Task: estimate the HSE06 result for Se-site F (F_Se) in CsYCdSe₃ (Cmcm) (at (0, 0.38, 0.54), Wyckoff 8f) (remark: further charges may be stable).
Answer: transition level above valence band (+1/-1) 2.14 eV and transition level below conduction band (+1/-1) 1.00 eV

Q: What does r²SCAN with HSE06's shift give for a-(HfO₂)₀.₇₄₂(Al₂O₃)₀.₁₈₂(Y₂O₃)₀.₀₇₅ (remark: a learned potential made the glass)?
A: The theoretical Tauc gap is 5.771 eV and the refractive index at 633 nm is 1.981.

Q: What does r²SCAN+rVV10 give for Y₈GeAs₃Te₃ (R3̄m)?
A: The energy of formation is -1.5 eV per atom.

Q: What does r²SCAN+rVV10 give for C₇H₂₄NNaO₅S₂ (P1̄)?
A: The mean Bader charge (Na) is 0.89 e, the mean Bader charge (C) is 0.11 e, the mean Bader charge (O) is -1.25 e, the mean Bader charge (N) is -1.21 e, the mean Bader charge (H) is 0.26 e and the mean Bader charge (S) is -0.29 e.

Q: What does r²SCAN+rVV10 give for YbSnBr₄ (P2/m)?
A: The energy of formation is -1.5 eV per atom.

Q: What does LDA give for ordered TaW₀.₅Mo₀.₅P₂ (Amm2)?
A: The density of states within about 0.2 eV of the Fermi level is 0.380 states/eV per atom.

Q: What does a learned potential, in random cells that it relaxed and DFT didn't give for Ba3ZnNb2O9 (P-3m1) (pair: Nb Zn)?
A: The ordering energy by a learned potential, in cells that it relaxed and DFT didn't is 41 meV per atom.

Task: estimate the HSE06 result for Zn-site Al (Al_Zn) in ZnBeTe₂ (Pmn2₁).
Answer: transition level above valence band (+1/-1) 2.23 eV and transition level below conduction band (+1/-1) 0.39 eV

Task: estimate the PBEsol result for Hf₅Fe₄Zn (P4/mmm).
Answer: volume 15 Å³ per atom

Q: What does r²SCAN give for RuTe2 (Pa-3)?
A: The net moment is 0.0 μB per atom.

Q: What does r²SCAN give for ZrTa₅Nb₄ (P4/mmm)?
A: The field gradient Vzz (Zr) is -5.43 ×10²¹ V/m², the field gradient's asymmetry (Zr) is 0.00, the quadrupole coupling size (Zr) is 23.1 MHz and the highest NQR line (Zr) is 6.94 MHz.

Q: What does r²SCAN give for ZrRhAu2 (I4/mmm)?
A: The plasma frequency is 4.30 eV, the rms Fermi velocity is 6.60 ×10⁵ m/s, the resistivity times mean free path is 18.7 ×10⁻¹⁶ Ω m², the lowest plasma frequency is 3.57 eV, the highest plasma frequency is 4.63 eV and the resistivity times mean free path along best axis is 16.1 ×10⁻¹⁶ Ω m².